formula  space group  functional  result
Y<sub>5</sub>CS<sub>4</sub>  I4/mmm  r²SCAN  volume of the conventional unit cell 408.0 Å³; number of formula units Z 2
Y3Pt2Ag3  P-62m  r²SCAN  volume of the conventional unit cell 174.9 Å³; number of formula units Z 1; volume per atom 21.86 Å³
Ga<sub>3</sub>AlPt<sub>2</sub>Sr<sub>2</sub>Si<sub>2</sub>  C2  PET-OMat-S (machine-learned potential)  volume of the conventional unit cell (20 atoms) 403.6 Å³
MnZn2InN  P4/mmm  MACE-MPA-0 (machine-learned potential)  volume of the conventional unit cell 74.45 Å³; number of formula units Z 1
Ga2AlInO6  Cm  MACE-MPA-0 (machine-learned potential)  volume of the conventional unit cell 231.8 Å³; number of atoms in the cell 20
TaZrPb<sub>2</sub>O<sub>6</sub>  Fm-3m  HSEsol+SOC  volume of the conventional unit cell (Z = 4) 540.6 Å³
MoHf<sub>2</sub>Li<sub>10</sub>N<sub>8</sub>  P2<sub>1</sub>/m  r²SCAN  volume of the conventional unit cell (Z = 2) 415.8 Å³
MnO2  Pa-3  r²SCAN  volume of the conventional unit cell 101.8 Å³; number of formula units Z 4
Sc<sub>4</sub>Se<sub>3</sub>O<sub>4</sub>  Amm2  HSE06  volume of the conventional unit cell 335.8 Å³; number of formula units Z 2
argutite (GeO<sub>2</sub>)  -  BLYP  volume of the conventional unit cell 60.24 Å³; number of formula units Z 2
InCe<sub>3</sub>K<sub>4</sub>Se<sub>8</sub>  R-3m  r²SCAN+rVV10  volume of the conventional unit cell (hexagonal axes, Z = 3) 1447 Å³
Cu<sub>9</sub>Pd<sub>2</sub>La<sub>3</sub>  Immm  r²SCAN  volume of the conventional unit cell (Z = 2) 482.2 Å³; volume per atom 17.22 Å³